DFT results

silicon carbide (No. 25) / GFN1-xTB (tight binding) / conventional cell volume: 90.81 Å³ / number of formula units Z: 4
Ti$_3$Cu$_4$Ge$_2$ (No. 189) / r2SCAN / volume of the conventional unit cell: 125.9 Å³ / number of atoms in the cell: 9 / volume per atom: 13.99 Å³